Simulation summary

| Crystal | Space group | Functional | Remark | Result |
|---|---|---|---|---|
| Mn2Fe3Pd7 | #69 | r2SCAN meta-GGA | not the ground state | volume of the conventional unit cell (Z = 4) 694.2 Å³; volume per atom 14.46 Å³ |
| BaBiO2I | #129 | r2SCAN+rVV10 | - | volume of the conventional unit cell 238.8 Å³; number of atoms in the cell 10 |